Simulation summary

IrRhAgGa [F4̄3m], with the lattice vectors of IrRhZnGa
functional: HSE06
lowest zone-center optical phonon frequency (negative if imaginary): 168.3 cm⁻¹

Fr₂Au₆Se₃S [Cm]
functional: r2SCAN
atomic volume: 32.0 Å³ per atom

LaGa0.5Sc0.5O3/YLuO3 on BaTiO3(001)
functional: a dielectric-dependent hybrid+SOC
remark: this method failed a lab check: barrier for electrons
conduction band lineup (YLuO₃ measured from LaGa₀.₅Sc₀.₅O₃): 0.337 eV

Er₄I₅ [C2/m]
functional: r2SCAN+rVV10
net magnetic moment excluding 4f moments: 0.00 μB per formula unit

amorphous Al2O3, interstitial Fe, mean over sites
functional: HSE06
remark: this method missed its lab check; a learned potential made the glass
vertical charge transition level above the VBM, charge 0 to +1: 3.09 eV
EC − Et, vertical transition 0 → +1: 2.37 eV

melt-quenched amorphous Sn₁₅Ge₂₁Se₆₄
functional: r2SCAN+rVV10
remark: a learned potential made the glass
high-frequency dielectric constant ε∞: 7.91
static dielectric constant: 14.4

TlSbP₂Se₆ [P2₁]
functional: r2SCAN+rVV10 and r2SCAN
stiffness matrix element C46: 2.9 GPa

Y₃TiO [Pm3̄m], with the lattice vectors of Y₃ZrO
functional: PBEsol+SOC
calculated Eg: 0.00 eV

BaHBr₂ [P2/m]
functional: GW (G0W0@HSE06)
calculated Eg: 7.17 eV

DyPdIn [P6̄2m]
functional: r2SCAN
ΔSC (no 4f moments): 0.69 meV
pairing gap spread in the absence of 4f magnetic moments: 40 %
London penetration length excluding 4f moments: 70 nm
SC coherence length (4f electrons treated as nonmagnetic): 58 nm
γ (with electron-phonon mass enhancement): 13 mJ/(K² mol of formula units)
N(EF) for both spins: 0.97 per eV per atom

Hg3SbI3 [Pm], 121Sb Mössbauer spectrum
functional: r2SCAN+rVV10
Sb isomer shift relative to InSb: -0.27 mm/s
electric quadrupole interaction parameter eQV_zz for antimony: 3.85 mm/s
EFG tensor eigenvalue Vzz for Sb: 8.78 ×10²¹ V/m²
Sb-site field-gradient asymmetry parameter: 0.99

FrTl₂F₇ [Cmmm]
functional: r2SCAN
formation energy relative to the convex hull: 0.0 meV per atom
crystallographic density Dx: 7.18 g/cc
formation energy E_f calculated with spin–orbit coupling (SOC): -2.216 eV per atom